First-principles data

zinc blende aluminum antimonide
functional: DFT (PBE)
unit cell volume (8 atoms): 241.0 Å³

SrCe5P6 (space group C2/m)
functional: r2SCAN+rVV10
unit cell volume: 624.7 Å³
number of formula units Z: 2

V7Ru (space group I4/mmm)
functional: DFT-LDA
unit cell volume: 200.8 Å³
number of atoms in the cell: 16
volume per atom: 12.55 Å³

LaPt5 (space group P6/mmm)
functional: DFT (PBE)
unit cell volume (6 atoms): 114.1 Å³
volume per atom: 19.01 Å³

In4C3 (space group R-3m)
functional: DFT (PBEsol)
unit cell volume (hexagonal axes, Z = 3): 351.1 Å³

InSbTe2 (space group C2/m)
functional: PET-MAD-S 1.6 (machine-learned potential)
unit cell volume (Z = 4): 598.8 Å³

niobium (Nb) (space group Fd-3m)
functional: BLYP
unit cell volume (24 atoms): 472.1 Å³

TaTiAl10 (space group R-3)
functional: MACE-MPA-0 (machine-learned potential)
unit cell volume (hexagonal axes): 569.0 Å³
number of atoms in the cell: 36
volume per atom: 15.81 Å³

GaSCl (space group Amm2)
functional: r2SCAN+D3(BJ)
unit cell volume: 155.8 Å³
number of atoms in the cell: 6

Rh2Au4In7Sn (space group Pm)
functional: hybrid DFT (HSE06)
unit cell volume (14 atoms): 310.5 Å³
volume per atom: 22.18 Å³

In4Sn2Bi5 (space group C2/m)
functional: r2SCAN+rVV10
unit cell volume: 681.6 Å³
number of formula units Z: 2

EuInSbBi (space group P6/mmm)
functional: PBE+U
unit cell volume: 783.4 Å³
number of atoms in the cell: 24
volume per atom: 32.64 Å³

Gd2Hf2O7 (space group Fd-3m)
functional: DFT (r2SCAN)
unit cell volume (88 atoms): 1170 Å³

WAg (space group Pmma)
functional: EAM (force field)
unit cell volume: 69.76 Å³
number of formula units Z: 2
volume per atom: 17.44 Å³

HfPtZn (space group Pnma)
functional: DFT (PBEsol)
unit cell volume: 201.8 Å³
number of formula units Z: 4

Hf3InP (space group Cmcm)
functional: HSEsol
unit cell volume (20 atoms): 406.0 Å³